{"formula": "CoCu2Al4", "sg": "C2/m", "xc": "r²SCAN", "shortest distance between two atoms [Å]": 2.481}